Computed values

| compound | space group | method | result |
|---|---|---|---|
| SrAg₂I₄ | C2/m | PBEsol | unit cell volume 531.4 Å³; number of formula units Z 2 |
| Mg2Pb2SnS5 | R3m | HSE06 | unit cell volume (hexagonal axes, Z = 3) 676.4 Å³ |
| Ca2IrRhGa | C2 | HSE12s | unit cell volume 203.6 Å³; number of formula units Z 2 |
| Sn₂TiSe₆ | C2/m | LDA | unit cell volume (Z = 2) 419.4 Å³; volume per atom 23.30 Å³ |
| CoTaSi | F-43m | WC | unit cell volume (12 atoms) 173.5 Å³; volume per atom 14.46 Å³ |
| Al₃NiPtTi | Amm2 | PET-OMat-S (machine-learned potential) | unit cell volume 171.9 Å³; number of formula units Z 2 |
| Ir4NbV3 | I4/mmm | r2SCAN | unit cell volume 227.8 Å³; number of formula units Z 2 |
| Sn₂Si₇C | R3m | r2SCAN | unit cell volume (hexagonal axes, 30 atoms) 618.5 Å³ |